crystal & space group & theory & result \\
\hline
Rb2PbSbH & P21/m & r2SCAN+rVV10 & Rb–H nearest-neighbor distance 2.88 angstrom; Pb–Sb nearest-neighbor distance 2.99 angstrom \\
Y5Si4 & P21/c & r²SCAN & dNN(Si–Si) 2.43 angstrom; Y–Si nearest-neighbor distance 2.85 angstrom \\
Pt2Mo-type Ni2V & - & r²SCAN & dNN(Ni–Ni) 2.49 angstrom; V–Ni nearest-neighbor distance 2.50 angstrom \\
IrMnSrGe2 & I-4m2 & r²SCAN & Ir–Ge nearest-neighbor distance 2.49 angstrom; Mn–Ge nearest-neighbor distance 2.49 angstrom; Sr–Ge nearest-neighbor distance 3.25 angstrom \\
LuFr3F6 & I4/m & r²SCAN & Lu–F nearest-neighbor distance 2.13 angstrom; Fr–F nearest-neighbor distance 2.96 angstrom \\
Al4Na3KSi4O16 & P6_3 & r²SCAN & Si–O nearest-neighbor distance 1.61 angstrom; Al–O nearest-neighbor distance 1.72 angstrom; Na–O nearest-neighbor distance 2.49 angstrom; K–O nearest-neighbor distance 2.95 angstrom \\
MoAg2KBr8 & P-1 & r2SCAN+U+rVV10 & Mo–Br nearest-neighbor distance 2.55 angstrom; Ag–Br nearest-neighbor distance 2.66 angstrom; K–Br nearest-neighbor distance 3.19 angstrom \\
Zr2Hf & Cmcm & r²SCAN & dNN(Hf–Hf) 3.15 angstrom; Hf–Zr nearest-neighbor distance 3.16 angstrom; dNN(Zr–Zr) 3.17 angstrom \\
PdNi3TiZrHfAs4 & Pm & r²SCAN & Ni–As nearest-neighbor distance 2.38 angstrom; Pd–As nearest-neighbor distance 2.48 angstrom; Ti–As nearest-neighbor distance 2.49 angstrom; Zr–As nearest-neighbor distance 2.70 angstrom; Hf–Ni nearest-neighbor distance 2.72 angstrom \\
SrZrRuO6 & P-31c & r²SCAN & Ru–O nearest-neighbor distance 1.92 angstrom; Zr–O nearest-neighbor distance 2.09 angstrom; Sr–O nearest-neighbor distance 2.53 angstrom \\
PdNi8 & I4/mmm & r²SCAN & dNN(Ni–Ni) 2.42 angstrom; Ni–Pd nearest-neighbor distance 2.54 angstrom \\
Sn2PtLa8 & C2/m & r²SCAN & La–Pt nearest-neighbor distance 3.06 angstrom; La–Sn nearest-neighbor distance 3.32 angstrom \\